First-principles data

Q: What does r2SCAN+SOC give for LaGa$_{3}$ intermetallic [Pmmn, orthorhombic]?
A: The DOS near E$_{F}$ (about ±0.2 eV) is 0.252 states/eV per atom.